Calculated properties

crystal & space group & system & functional & remark & result \\
\hline
In$_x$Al$_{1-x}$As (x = 0.0625)/Al$_x$Ga$_{1-x}$As (x = 0.375) interface grown on GaAs(001) & - & - & HSE06 + SOC & - & conduction band step from the first layer to the second layer 0.183 eV; valence band step from the second layer to the first layer -0.293 eV; calculated band gap of the first layer 1.92 eV; calculated band gap of the second layer 1.81 eV \\
U$_3$Co$_7$B$_2$ & P6$_3$/mmc & - & DFT (r2SCAN) & - & number of electrons in occupied 6d states per U atom 3.1; band center ε_6d − E$_F$ of occupied U states -3.21 eV; number of electrons in occupied 5f states per U atom 2.9; band center ε_5f − E$_F$ of occupied U states -1.34 eV; number of electrons in occupied 3d states per Co atom 7.8; band center ε_3d − E$_F$ of occupied Co states -2.34 eV \\
Mg$_2$Cd$_2$TeSe$_3$ & C2 & - & hybrid DFT (HSE06) & - & calculated direct band gap 2.38 eV; calculated band gap including spin-orbit coupling 2.21 eV; calculated E$_g$^dir (with SOC) 2.21 eV \\
Ag$_7$Nb(SO$_4$)$_6$ & R$\bar{3}$ & - & DFT (r2SCAN) & - & number of electrons in occupied 4d states per Ag atom 10; occupied Ag 4d band center relative to the valence band maximum -1.13 eV; number of electrons in occupied 4d states per Nb atom 2.6; occupied Nb 4d band center relative to the valence band maximum -6.32 eV; number of electrons in occupied 3p states per S atom 1.2; occupied S 3p band center relative to the valence band maximum -7.42 eV \\
SrGe$_2$Sb$_2$ & R$\bar{3}$m & - & mBEEF & - & mean atomic volume 28 Å³ per atom \\
Pd$_2$PtBi & P4/mmm & - & DFT (r2SCAN) & - & E$_{form}$ -0.1 eV/atom \\
In$_2$SeS & P6$_3$mc & ultrathin sheet, 1-layer slab & PET-OMat-S+D3(BJ) (machine-learned potential) & - & energy of cleavage 0.3 J m⁻² \\
SiGe(110)/cubic ZnS(110) interface & - & - & hybrid DFT (HSE06) & not checked against measurements & valence band step from the substrate to the film 2.24 eV \\